Calculated properties

According to SOGGA11, GaHf₂In₃Pd₆ (space group Cmmm, no. 65) has a conventional cell volume of 433.8 Å³ and a number of atoms in the cell of 24. According to HSE06, NO₂SY₃ (space group P6₃/mmc, no. 194) has a volume of the conventional unit cell (Z = 2) of 234.2 Å³ and a volume per atom of 16.73 Å³. At the r2SCAN level, Bi₂CdIr₉Sn₈ (space group P3̄m1, no. 164) shows a unit-cell volume (20 atoms) of 413.6 Å³. At the r2SCAN level, lutetium oxychloride (space group Pmmn, no. 59) shows a cell volume of 129.4 Å³ and a number of atoms in the cell of 6. According to PBE, Ag₂AlSc (space group Fm3̄m, no. 225) has a unit cell volume of 288.6 Å³, a number of formula units Z of 4 and a volume per atom of 18.04 Å³. At the MS1 level, Al₅As₄InP₂ (space group P3m1, no. 156) shows a unit-cell volume of 277.9 Å³ and a number of formula units Z of 1. At the BEEF-vdW level, V₃Zn (space group P4/mmm, no. 123) shows a cell volume V (Z = 1) of 55.02 Å³ and a volume per atom of 13.75 Å³. According to vdW-DF-cx, H₄SrTi (space group R3̄m, no. 166) has a unit cell volume (hexagonal axes, Z = 3) of 188.6 Å³ and a volume per atom of 10.48 Å³. According to PBEsol, tantala (space group Cmmm, no. 65) has a unit-cell volume of 193.7 Å³, a number of atoms in the cell of 14 and a volume per atom of 13.84 Å³. According to r2SCAN, Pt₂Ti₅V (space group P4̄m2, no. 115) has a unit cell volume (8 atoms) of 124.3 Å³. According to r2SCAN, Al₂Ba₃GeSi (space group Imm2, no. 44) has a volume of the unit cell (Z = 2) of 445.2 Å³. At the HSE06 level, Au₃Ti (space group Fmmm, no. 69) shows a unit cell volume (16 atoms) of 270.5 Å³.